DFT results

[PET-MAD-S 1.6 (machine-learned potential)] monoclinic Ag2NaInI4 (P2/m, #10): volume of the conventional unit cell = 265.5 Å³, number of formula units Z = 1
[PBEsol] zinc-blende ZnS (F-43m, #216): volume of the conventional unit cell (8 atoms) = 153.2 Å³, volume per atom = 19.14 Å³
[EAM (force field)] CoFe (Cmmm): volume of the conventional unit cell = 45.41 Å³, number of formula units Z = 2
[r2SCAN] tetragonal NbCo2Al3 (P4/mmm, #123): volume of the conventional unit cell (6 atoms) = 78.78 Å³